Computed values

When tetragonal ReNb5Ti4 in P4/m is calculated with r2SCAN, the logarithmic average phonon frequency ω_log in r2SCAN is 14.0 meV, the r2SCAN London penetration depth λL in the clean limit is 62 nm, the clean-limit coherence length is 18 nm, the relative width of the superconducting gap distribution on the Fermi surface (r2SCAN functional) is 23 % and the λep⟨(ħω)²⟩ with the r²SCAN functional is 324 meV².